Simulation summary

Task: estimate the DFT (r2SCAN) result for the (1 0 0) face of Ca1 Sn1 (Cmcm) (remark: on (100), with the saddle 0.14 eV below the gas).
Answer: kinetic barrier to dissociative adsorption of NH3 gas with the r2SCAN meta-GGA 0.00 eV

Task: estimate the hybrid DFT (HSE06) result for ZnSnWO6 (P-31c).
Answer: computed minimum vertical gap between the valence and conduction bands 4.01 eV, computed band gap including spin-orbit coupling 3.86 eV and computed lowest direct bandgap including spin-orbit interaction 3.99 eV

Q: What does DFT (r2SCAN) give for Pd1 Ru1 Ta2 (P4/mmm)?
A: The Ru NQCC (absolute value) is 57.1 MHz, the highest Ru NQR frequency is 17.1 MHz, the zz component of the Pd electric-field-gradient tensor in its principal axis system is -2.20 ×10²¹ V/m², the electric field gradient asymmetry η at the palladium nucleus is 0.00, the Pd NQCC (absolute value) is 35.1 MHz and the highest Pd NQR frequency is 10.5 MHz.

Q: What does r2SCAN with spin–orbit coupling give for ordered CdTe0.5S0.5 (R3m) (remark: The undoped crystal's own electrons and holes change the coefficient by 10 μV/K or more up to 10¹⁹ per cm³ at 600 K and up to 10¹⁹ at 900 K, and the second set's often at heavier doping and lower temperature too. Those values, of which some even have their sign reversed, hang on the gap, and on giving electrons and holes the same relaxation time. r2SCAN usually makes a gap too narrow. HSE06 gives these bands a gap of 0.59 eV)?
A: The S (undoped, 300 K) is -142 uV/K, the S (undoped, 600 K) is -93 uV/K and the S (undoped, 900 K) is -79 uV/K.

Q: What does r2SCAN+rVV10 give for amorphous As0.49Te0.3Se0.21 (remark: a learned potential made the glass; this method failed its lab check; its conductivities tend to be low)?
A: The κAF at 300 K is 0.130 W m⁻¹ K⁻¹ and the thermal diffusivity coefficient at 300 K is 0.100 mm²/s.

Q: What does DFT (r2SCAN) give for AgAuF7 (Pnma)?
A: The formation energy relative to the convex hull is 0.0 meV/atom, the cohesive energy Ec is 2.53 eV per atom, the mass density is 5.21 g/cm3 and the heat of formation with spin-orbit effects included is -1.177 eV per atom.

Task: estimate the vdW-DF3-opt2 result for Al3 Cu1 Ge2 Y3 (P31m).
Answer: mean density of states in a window of roughly ±0.4 eV centred on EF 0.420 states/eV per atom

Q: What does hybrid DFT (HSE06) give for CdSnP2(110) on top of AlGaAs2(112) [zincblende (110)], coincidence cell 3 (remark: not checked against measurements)?
A: The VBO (film − the substrate) is -0.06 eV and the CBO (film − the substrate) is -0.62 eV.

Q: What does DFT (r2SCAN) give for Na3V(SO4)3 (R-3) (remark: the magnetic order is undecided)?
A: The highest magnetic moment on any atom is 1.55 μ_B, the μ0M is 0.10 T and the energy gain of the FM state over the most stable alternative spin configuration is 0.0 meV per magnetic atom.

Q: What does r2SCAN+rVV10 give for Pa1 Rb3 Sc3 Te8 (R-3m)?
A: The absolute value of the spin moment μS at the Pa site (SOC included) is 0.95 μ_B and the total ms (with SOC) is 0.93 μB per formula unit.

Q: What does DFT (r2SCAN) give for Ga3 In1 Sn3 (R-3)?
A: The real part of the dielectric function at 633 nm is -38 and the imaginary part of the dielectric constant at a wavelength of 633 nm is 31.

Task: estimate the r2SCAN+rVV10 result for Y4Te3Se4 (C2/m).
Answer: degree of elongation of the equilibrium particle shape 1.18, Wulff shape flatness 1.252, fractional area of the dominant set of symmetry-equivalent faces on the Wulff polyhedron 45 %, weighted surface energy of the Wulff shape 0.56 J/m^2, E_f of a 5 nm nanoparticle -1.694 eV per atom and sphericity of the Wulff shape 0.87

Q: What does HSEsol give for the (11-20) face of Sb2 Sc1 Y1 (P-3m1) (12.6 Å slab)?
A: The mean density of states in a window of roughly ±0.2 eV centred on EF is 0.092 states/eV per atom.

Task: estimate the SevenNet-l3i5 (machine-learned potential) result for ScNaO2 (R-3m).
Answer: volume 15 Å³ per atom

Q: What does DFT (r2SCAN) give for a neutral vacancy on the Fe sublattice in Fe6 Ga1 Si1 (P4/mmm) (under Fe-rich growth conditions, 1a site at x = 0, y = 0, z = 0)?
A: The ΔEf without atomic relaxation is 1.15 eV and the change in net magnetisation is -1.3 μ_B.

Task: estimate the DFT (PBEsol) result for LuHf2Ta4N8 (P2/m).
Answer: modulus of rigidity (G) 163 GPa and elastic modulus (E) 400 GPa